Computed values

formula, space group, system, functional, remark, result
As23Sb21S56 glass (at.%), -, -, r2SCAN+D3, a learned potential made the glass, formation energy per atom -0.132 eV/atom
Hg1 Na1 S1, "C2/m, No. 12", -, DFT (LDA), -, harmonic mean of the directional hole effective masses 0.732 m_e
Au1 Ga2 Sc1, "Cmcm, No. 63", -, DFT-r2SCAN, -, R at λ = 450 nm 56 %; R at λ = 550 nm 55 %; R at λ = 633 nm 56 %; R at λ = 650 nm 55 %
Ag2SnSe2Te, Cmc21, "(010) surface, 7.5 Å film", HISS, -, calculated energy gap 1.9 eV